First-principles data

Formula & Symmetry & Method & Volume per atom [Å³/atom] \\
\hline
MoMnFeAl & F-43m & HSE12 & 12.0 \\
SrNi2Si & R-3m & r2SCAN & 18.3 \\
BaCoGa2 & P21/m & PET-OMat-S (machine-learned potential) & 22.5 \\
NaGaGe & P63/mmc & r2SCAN & 23.3 \\
WTe3O12 & R-3 & r2SCAN & 11.8 \\
Sc5Ru4Au & P4/mmm & PET-OMat-S (machine-learned potential) & 17.1 \\
ordered Ga0.25Al0.75P & P-43m & r2SCAN & 20.5 \\
Tl2GeO3 & C2/c & HSEsol & 19.1 \\